Computed values

When orthorhombic Pt13Zn3 (#38) is calculated with r2SCAN, the energy above hull is 31 meV/atom, the cohesive energy is 5.15 eV/atom, the states at Fermi level is 0.93 per eV per atom, the unenhanced Sommerfeld coefficient is 35.0 mJ/(mol K²), the density is 18.97 g/cm³ and the formation energy with spin-orbit coupling is -0.242 eV/atom.

When Sr7Sb3O2 (I4/mmm) is calculated with r²SCAN+rVV10, the energy above hull is 53 meV/atom, the cohesive energy is 4.12 eV/atom, the states at Fermi level is 0.29 per eV per atom, the unenhanced Sommerfeld coefficient is 8.3 mJ/(mol K²), the density is 4.88 g/cm³ and the formation energy with spin-orbit coupling is -1.814 eV/atom.

When hexagonal Ti4InC3 (#194) is calculated with r2SCAN, the energy above hull is 1 meV/atom, the cohesive energy is 6.41 eV/atom, the states at Fermi level is 0.26 per eV per atom, the unenhanced Sommerfeld coefficient is 4.96 mJ/(mol K²) and the density is 5.65 g/cm³.

We ran r2SCAN on orthorhombic CaAg2Ge (#36) and found that its energy above hull is 86 meV/atom, its cohesive energy is 3.24 eV/atom, its states at Fermi level is 0.34 per eV per atom, its unenhanced Sommerfeld coefficient is 3.16 mJ/(mol K²) and its density is 6.61 g/cm³.